Simulation summary

When Fe₄Ge₂Sc₃Si₂ (Immm) is calculated with r2SCAN meta-GGA, the hull distance is 23 meV/atom, the cohesive energy E_c is 4.91 eV per atom, the density of states at the Fermi level is 0.62 per eV per atom, the band-structure Sommerfeld coefficient γ_band is 16.1 mJ/(mol K²) and the density is 5.52 g cm⁻³.
When Al₃MoY₂ (R3̄m) is calculated with r2SCAN meta-GGA, the hull distance is 40 meV/atom, the cohesive energy E_c is 4.53 eV per atom, the density of states at the Fermi level is 0.60 per eV per atom, the band-structure Sommerfeld coefficient γ_band is 8.52 mJ/(mol K²) and the density is 4.88 g cm⁻³.
When amorphous B54C46 at 1.868 g/cm³ is calculated with r2SCAN+rVV10 (remark: a learned potential made the glass), the S_vib(300 K) is 0.915 k_B per atom and the zero-point energy is 132 meV/atom.
When amorphous B48Al29P14Si9 oxide is calculated with r2SCAN+rVV10 (remark: a learned potential made the glass), the S_vib(300 K) is 1.66 k_B per atom and the zero-point energy is 113 meV/atom.
When Co₄GaRu₃ (P4/mmm) is calculated with PBEsol+DMFT, the electronic specific-heat coefficient γ is 42.592 mJ/(mol K²).
When Sc₈Te (P6̄2m) is calculated with r2SCAN meta-GGA, the vib. entropy (50 K) is 24.3 J/(mol K), the vib. entropy (100 K) is 93.6 J/(mol K), the vib. entropy (200 K) is 214.2 J/(mol K), the vib. entropy (298 K) is 296.1 J/(mol K), the vib. entropy (600 K) is 449.1 J/(mol K) and the vib. entropy (1000 K) is 562.5 J/(mol K).
When inverse perovskite La₃NSn (at: M) is calculated with a learned potential, harmonic, at constant volume, without any electrons' part, on a structure that the potential relaxed and DFT didn't, the MLIP harmonic C_V(298 K) is 118.0 J/(mol K).
When O₇SrTi₂Zn₂ (Imm2) is calculated with r2SCAN meta-GGA, the constant-volume heat capacity at 50 K is 38 J/(mol K), the constant-volume heat capacity at 100 K is 100 J/(mol K), the constant-volume heat capacity at 200 K is 187 J/(mol K), the constant-volume heat capacity at 298 K is 232 J/(mol K), the constant-volume heat capacity at 600 K is 278 J/(mol K) and the constant-volume heat capacity at 1000 K is 292 J/(mol K).
As measured, AuCu (phase not stated) has a standard entropy of 19.1 cal/(mol K) (298.15 K). We ran PET-OMAD-S (machine-learned potential) on L11 AuCu and found that its entropy at 298.15 K is 82.66 J/(mol K).
When ThGeO4 (I41/a) is calculated with r2SCAN meta-GGA, the constant-volume heat capacity at 50 K is 18.0 J/(mol K), the constant-volume heat capacity at 100 K is 48.6 J/(mol K), the constant-volume heat capacity at 200 K is 90.6 J/(mol K), the constant-volume heat capacity at 298 K is 113.4 J/(mol K), the constant-volume heat capacity at 600 K is 138.0 J/(mol K) and the constant-volume heat capacity at 1000 K is 145.2 J/(mol K).
When A-site-ordered perovskite Cu₃Mn₄O₁₂Tm is calculated with r2SCAN+U, the hull distance is 17 meV/atom, the density of states at the Fermi level is 0.17 per eV per atom, the band-structure Sommerfeld coefficient γ_band is 8.0 mJ/(mol K²), the density is 6.76 g cm⁻³ and the net non-4f magnetic moment is 10.00 μB per formula unit.
When Cr₃FeTa₄ (Pmmm) is calculated with r2SCAN meta-GGA, the hull distance is 68 meV/atom, the cohesive energy E_c is 5.83 eV per atom, the density of states at the Fermi level is 0.61 per eV per atom, the band-structure Sommerfeld coefficient γ_band is 11.44 mJ/(mol K²), the density is 13.31 g cm⁻³ and the formation energy with SOC is 0.031 eV per atom.
In the lab, As3Pr4 (I-43d) shows a density of 7.196 g/cm³ (anti-Th3P4 type, X-ray diffraction). When anti-Th3P4-type As₃Pr₄ is calculated with r2SCAN+rVV10, the hull distance is 33 meV/atom, the density of states at the Fermi level is 0.96 per eV per atom, the band-structure Sommerfeld coefficient γ_band is 15.82 mJ/(mol K²) and the density is 7.03 g cm⁻³.
When CaMgSn (P4/nmm) is calculated with GGA-PBEsol, the entropy at 298.15 K is 108.66 J/(mol K).
When Mg2Ag9Sn (P4/mmm) is calculated with r2SCAN meta-GGA, the hull distance is 18 meV/atom, the cohesive energy E_c is 2.78 eV per atom, the density of states at the Fermi level is 0.24 per eV per atom, the band-structure Sommerfeld coefficient γ_band is 6.8 mJ/(mol K²), the density is 8.80 g cm⁻³ and the formation energy with SOC is -0.069 eV per atom.
When hafnium pentatelluride (HfTe5) (Cmcm) is calculated with r2SCAN+rVV10, the constant-volume heat capacity at 50 K is 78.0 J/(mol K), the constant-volume heat capacity at 100 K is 122.4 J/(mol K), the constant-volume heat capacity at 200 K is 141.6 J/(mol K), the constant-volume heat capacity at 298 K is 145.8 J/(mol K), the constant-volume heat capacity at 600 K is 148.8 J/(mol K) and the constant-volume heat capacity at 1000 K is 149.4 J/(mol K).
When samarium gallium garnet (Sm₃Ga₅O₁₂) is calculated with r2SCAN meta-GGA, the vib. entropy (50 K) is 20 J/(mol K), the vib. entropy (100 K) is 86 J/(mol K), the vib. entropy (200 K) is 242 J/(mol K), the vib. entropy (298 K) is 380 J/(mol K), the vib. entropy (600 K) is 682 J/(mol K) and the vib. entropy (1000 K) is 924 J/(mol K).
When Ti2BiAs (P63/mmc) is calculated with r2SCAN meta-GGA, the hull distance is 29 meV/atom, the cohesive energy E_c is 4.31 eV per atom, the density of states at the Fermi level is 0.39 per eV per atom, the band-structure Sommerfeld coefficient γ_band is 3.72 mJ/(mol K²), the density is 7.91 g cm⁻³ and the formation energy with SOC is -0.669 eV per atom.
When MoSi₆W₂ (Fmmm) is calculated with PBEsol+DMFT, the electronic specific-heat coefficient γ is 1.521 mJ/(mol K²).
When Cu6Pd2BiSb (P-6m2) is calculated with PBEsol+DMFT, the electronic specific-heat coefficient γ is 8.31 mJ/(mol K²).
When B₂Hf₂N (R3̄m) is calculated with r2SCAN, quasi-harmonic to first order, at constant pressure, with the electrons' part, if any, the r2SCAN-calculated heat capacity Cp at 300 K is 90.0 J/(mol K).
We ran a learned potential, harmonic, at constant volume, without any electrons' part, on a structure that the potential relaxed and DFT didn't on O₉SrV₄ (P4/n) (element: Sr) and found that its MLIP harmonic C_V(298 K) is 253 J/(mol K).
When La2TiPd3Sn4 (P-4m2) is calculated with r2SCAN meta-GGA, the hull distance is 47 meV/atom, the cohesive energy E_c is 4.57 eV per atom, the density of states at the Fermi level is 0.42 per eV per atom, the band-structure Sommerfeld coefficient γ_band is 9.8 mJ/(mol K²), the density is 8.05 g cm⁻³ and the formation energy with SOC is -0.778 eV per atom.
When Fr₃Sb (P6₃/mmc) is calculated with r2SCAN+rVV10, the hull distance is 12 meV/atom, the density of states at the Fermi level is 0.07 per eV per atom, the band-structure Sommerfeld coefficient γ_band is 0.68 mJ/(mol K²), the density is 5.75 g cm⁻³ and the formation energy with SOC is -0.491 eV per atom.